Calculated properties

hybrid DFT (HSE06) predicts that Rb₃NbTeS₃ [#26] has a theoretical least direct gap of 2.03 eV.
OFR2 predicts that Ta₃NbW₂Mo₂ [#25] (remark: doubtful: it includes the strain energy of another functional's geometry) has an energy of formation of -0.13 eV per atom.
hybrid DFT (HSE06) predicts that Al on Si's site next to interstitial Li in alpha-quartz SiO2 [P3221] (remark: some electrons of Al_Si–Li_i(-2) may be the host's own) has a metastable transition level above valence band (-1/-2) of 7.07 eV and a metastable transition level below conduction band (-1/-2) of 0.71 eV.
DFT (r2SCAN) predicts that Ca₂Ag₃ZnSn₄ [#115] has an electrons per atom (filled shells, Sn 5p) of 3.4 and a band centre from the Fermi level (filled shells, Sn 5p) of -2.63 eV.
derived from displacements and Berry phases for the dielectric response (r²SCAN+U+rVV10) gives güggenite (Cu₂MgO₃) a lowest polar vibration of 99 cm⁻¹.
r²SCAN+rVV10 gives Fe2P-type Pd₂Si(0001) on 6H SiC(0001)B a shortest distance across of 1.89 Å and an interface dipole of -1.29 eV.
r²SCAN+U predicts that the (101) facet of laihunite (Fe₃Si₂O₈) (top layer O, then O and SiO₂) has a tensile surface stress averaged over directions of -0.4 N/m.
PET-OMat-S (machine-learned potential) gives Ag5Sn [R32] an energy of formation of -0.02 eV per atom.
r²SCAN+rVV10 gives Na₂LiFeN₂ [#72] a quadrupole coupling size (N) of 1.32 MHz and a highest NQR line (N) of 1.13 MHz.
hybrid DFT (HSE06) predicts that TaRuAgO₆ [#149] has a net moment of 0.22 μB per atom.
DFT (r2SCAN) predicts that CsLaO₂ [#166] has an energy above hull of 0.0 meV/atom, a cohesive energy of 5.37 eV/atom and a density of 5.94 g/cm³.
DFT-PBEsol predicts that ScGa₃N₃As [#156] has a lowest optical phonon at the zone centre (negative if imaginary) of 51.16 cm⁻¹.